DFT results

DFT (r2SCAN) run on VSbO4 (space group Pmn21) finished: formation energy = -2.1 eV per atom
SevenNet-l3i5 (machine-learned potential) run on GaAlSb2 (space group No. 21) finished: formation energy = 0.0 eV per atom
r²SCAN+U run on CsCuO2 (space group C2/c) finished: formation energy = -1.2 eV per atom
DFT (r2SCAN) run on LaBi(BO3)2 (space group No. 1) finished: formation energy = -2.6 eV per atom
DFT (r2SCAN) run on TiTaNb (space group No. 42) finished: formation energy = 0.0 eV per atom
HSE06+D3 run on LuTeI (space group No. 59) finished: formation energy = -1.5 eV per atom
DFT (r2SCAN) run on HfMoN (space group No. 156) finished: formation energy = -0.8 eV per atom
DFT (PBE) run on YNi (space group No. 194) finished: formation energy = -0.4 eV per atom
hybrid DFT (HSE06) run on Ba2PdPtH6 (space group No. 139) finished: formation energy = -0.6 eV per atom
DFT (r2SCAN) run on Ra3PbO (space group No. 221) finished: formation energy = -1.4 eV per atom
r²SCAN+U run on Bi2FeAlO6 (space group Pc) finished: formation energy = -1.9 eV per atom
r²SCAN+rVV10 run on KCuCdTe2 (space group No. 119) finished: formation energy = -0.6 eV per atom